With PET-MAD-S 1.6 (machine-learned potential), we obtain for tetragonal ScGaN2 (P4/mmm, no. 123) a volume of the unit cell of 42.03 Å³ and a number of formula units Z of 1. With DFT-r2SCAN, we obtain for rhombohedral Ni2C (R-3m, no. 166) a volume of the unit cell (hexagonal axes) of 487.6 Å³, a number of formula units Z of 18 and a volume per atom of 9.030 Å³. With DFT-HSE06, we obtain for orthorhombic AgAlS2 (Pna2_1, no. 33) a volume of the unit cell (Z = 4) of 344.0 Å³. Calculations on Co2NiSi3P6 (C2) with BEEF-vdW yield a volume of the unit cell (24 atoms) of 406.8 Å³. With DFT-r2SCAN, we obtain for orthorhombic Ti2Sn3O10 (Cmm2, no. 35) a volume of the unit cell of 685.2 Å³, a number of formula units Z of 4 and a volume per atom of 11.42 Å³. With DFT-r2SCAN, we obtain for cubic PtRh3 (Pm-3m, no. 221) a volume of the unit cell (4 atoms) of 56.38 Å³. With r2SCAN+D3(BJ), we obtain for tetragonal Ba2AuCu (P4/mmm, no. 123) a volume of the unit cell of 122.5 Å³, a number of atoms in the cell of 4 and a volume per atom of 30.62 Å³. Calculations on orthorhombic RaAl2Se4 (C222, no. 21) with HSEsol yield a volume of the unit cell of 406.8 Å³, a number of atoms in the cell of 14 and a volume per atom of 29.06 Å³. Calculations on cubic Tl2MnCl6 (Fm-3m, no. 225) with DFT-r2SCAN yield a volume of the unit cell of 919.5 Å³ and a number of formula units Z of 4. Calculations on rhombohedral PtCu3Al (R3m, no. 160) with DFT-PBE yield a volume of the unit cell (hexagonal axes) of 202.6 Å³ and a number of atoms in the cell of 15. With DFT-r2SCAN, we obtain for orthorhombic La4IrGa3 (Pmm2, no. 25) a volume of the unit cell (Z = 1) of 214.6 Å³. With PET-MAD-S 1.6 (machine-learned potential), we obtain for CaF2-type CoSi2 a volume of the unit cell (Z = 4) of 149.7 Å³. Calculations on monoclinic ZrSi3O8 (P2/m, no. 10) with DFT (LDA) yield a volume of the unit cell (Z = 1) of 106.3 Å³. Calculations on tetragonal ZrCdMg2 (P4/mmm, no. 123) with DFT-HSE06 yield a volume of the unit cell of 85.54 Å³, a number of formula units Z of 1 and a volume per atom of 21.38 Å³. Calculations on rhombohedral Cd6PbS3Te4 (R3m, no. 160) with DFT-r2SCAN yield a volume of the unit cell (hexagonal axes) of 1346 Å³ and a number of atoms in the cell of 42. Calculations on TiVRhGa (F-43m) with DFT-r2SCAN yield a volume of the unit cell (16 atoms) of 230.6 Å³.